BiAgCa (P6₃mc, No. 186) was studied in PBE, where its total magnetic moment per formula unit equals 0.00 μB.
Within PBEsol, V₃TaO₈ (R3̄, No. 148) (remark: another spin order may be lower) is found to have a total magnetic moment per formula unit of 4.00 μB.
Within PBE, AlMnLa₂O₆ (P4/mmm, No. 123) (remark: doubtful; other calculations of this phase find no net moment) is found to have a total magnetic moment per formula unit of 3.50 μB.
Y7Zn2Te2 (Imm2) was studied in r²SCAN, where its total magnetic moment per formula unit equals 1.1 μB.
Within r²SCAN, Rh₃PbO₆ (Cmcm, No. 63) is found to have a total magnetic moment per formula unit of 0.00 μB.
Within revPBE, MnVP (P4/nmm, No. 129) (remark: doubtful; other calculations of this phase find no net moment) is found to have a total magnetic moment per formula unit of 1.06 μB.
Within PBE+U, ZnMn₃Li₄O₈ (C2/m, No. 12) (remark: another spin order may be lower) is found to have a total magnetic moment per formula unit of 11.01 μB.
Within r²SCAN+U, KMn₂P₃O₁₂ (P2₁3, No. 198) is found to have a total magnetic moment per formula unit of 0.00 μB.
Within PBE, MgAgLiS₂ (P2/m, No. 10) is found to have a total magnetic moment per formula unit of 0.00 μB.
CoB₂O₃F₂ (R3, No. 146) was studied in r²SCAN+U+rVV10, where its total magnetic moment per formula unit equals 0.00 μB.
Within HSEsol, BaLi₂SiSe₄ (P3₁21, No. 152) is found to have a total magnetic moment per formula unit of 0.00 μB.
Within r²SCAN, AlScSi (Cmcm, No. 63) is found to have a total magnetic moment per formula unit of 0.00 μB.